Simulation summary

Task: estimate the r2SCAN result for Sn₂GaLa₂ (C2/m, no. 12) (remark: metallic, and in good metals electrons carry most of the heat).
Answer: Pugh ratio (K/G) 1.72, longitudinal speed of sound 3.90 km/s, transverse speed of sound 2.23 km/s, Debye-averaged speed of sound 2.48 km/s, θ_Debye 239 K and minimum phonon thermal conductivity 0.49 W m-1 K-1

Task: estimate the r2SCAN result for Mo₂NbTa₆ (C2/m, no. 12) (remark: metallic, and in good metals electrons carry most of the heat).
Answer: Pugh ratio (K/G) 3.21, longitudinal speed of sound 4.55 km/s, transverse speed of sound 2.13 km/s, Debye-averaged speed of sound 2.40 km/s, θ_Debye 276 K and minimum phonon thermal conductivity 0.73 W m-1 K-1

Task: estimate the r2SCAN+U result for AgV₂P₃O₁₂ (R3̄c, no. 167).
Answer: Pugh ratio (K/G) 2.98, longitudinal speed of sound 7.61 km/s, transverse speed of sound 3.67 km/s, Debye-averaged speed of sound 4.12 km/s, θ_Debye 528 K and minimum phonon thermal conductivity 1.5 W m-1 K-1

Task: estimate the r2SCAN result for Au₂NbTi₃C₂ (P3m1, no. 156) (remark: metallic, and in good metals electrons carry most of the heat).
Answer: Pugh ratio (K/G) 2.64, longitudinal speed of sound 5.28 km/s, transverse speed of sound 2.65 km/s, Debye-averaged speed of sound 2.97 km/s, θ_Debye 366 K and minimum phonon thermal conductivity 1.0 W m-1 K-1

Task: estimate the r2SCAN result for Ga₇InSr₂ (P4̄m2, no. 115) (remark: metallic, and in good metals electrons carry most of the heat).
Answer: Pugh ratio (K/G) 2.01, longitudinal speed of sound 3.96 km/s, transverse speed of sound 2.17 km/s, Debye-averaged speed of sound 2.42 km/s, θ_Debye 257 K and minimum phonon thermal conductivity 0.59 W m-1 K-1

Q: What does r2SCAN give for NbGd₃O₇ (Pnma, no. 62)?
A: The Pugh ratio (K/G) is 1.80, the longitudinal speed of sound is 5.60 km/s, the transverse speed of sound is 3.16 km/s, the Debye-averaged speed of sound is 3.52 km/s, the θ_Debye is 438 K and the minimum phonon thermal conductivity is 1.2 W m-1 K-1.

Task: estimate the r2SCAN+rVV10 result for La₆As₅P (C2/m, no. 12).
Answer: Pugh ratio (K/G) 1.61, longitudinal speed of sound 4.76 km/s, transverse speed of sound 2.77 km/s, Debye-averaged speed of sound 3.08 km/s, θ_Debye 298 K and minimum phonon thermal conductivity 0.61 W m-1 K-1

Task: estimate the r2SCAN result for Al₂Ag₅La (Immm, no. 71) (remark: metallic, and in good metals electrons carry most of the heat).
Answer: Pugh ratio (K/G) 3.48, longitudinal speed of sound 3.88 km/s, transverse speed of sound 1.77 km/s, Debye-averaged speed of sound 1.99 km/s, θ_Debye 218 K and minimum phonon thermal conductivity 0.56 W m-1 K-1

Q: What does r2SCAN give for Ga₂Mg₂Ba (I4/mmm, no. 139) (remark: metallic, and in good metals electrons carry most of the heat)?
A: The Pugh ratio (K/G) is 1.31, the longitudinal speed of sound is 4.46 km/s, the transverse speed of sound is 2.75 km/s, the Debye-averaged speed of sound is 3.03 km/s, the θ_Debye is 306 K and the minimum phonon thermal conductivity is 0.64 W m-1 K-1.

Q: What does r2SCAN give for InNi₉Ti₂ (P4/mmm, no. 123) (remark: metallic, and in good metals electrons carry most of the heat)?
A: The Pugh ratio (K/G) is 2.14, the longitudinal speed of sound is 6.10 km/s, the transverse speed of sound is 3.28 km/s, the Debye-averaged speed of sound is 3.66 km/s, the θ_Debye is 479 K and the minimum phonon thermal conductivity is 1.4 W m-1 K-1.

Task: estimate the r2SCAN result for Pt₆MgGe (P4/mmm, no. 123) (remark: metallic, and in good metals electrons carry most of the heat).
Answer: Pugh ratio (K/G) 2.82, longitudinal speed of sound 4.31 km/s, transverse speed of sound 2.12 km/s, Debye-averaged speed of sound 2.38 km/s, θ_Debye 286 K and minimum phonon thermal conductivity 0.78 W m-1 K-1

Task: estimate the r2SCAN result for Al₂Cu₃Mg₂ (R3̄m, no. 166) (remark: metallic, and in good metals electrons carry most of the heat).
Answer: Pugh ratio (K/G) 1.77, longitudinal speed of sound 5.76 km/s, transverse speed of sound 3.27 km/s, Debye-averaged speed of sound 3.63 km/s, θ_Debye 433 K and minimum phonon thermal conductivity 1.1 W m-1 K-1